When Rh3AsP (I212121) is calculated with PET-MAD-S 1.6 (machine-learned potential) (remark: doubtful: the cell and its end members may not have kept one structure), the mixing enthalpy with respect to P4̄m2 Rh₃P₂ and P4̄m2 Rh₃As₂ is 7.265 meV atom⁻¹.